{"formula": "monoclinic TaNb5", "sg": "C2/m", "xc": "DFT-r2SCAN", "volume of the conventional unit cell [Å³]": 216.3, "number of atoms in the cell": 12}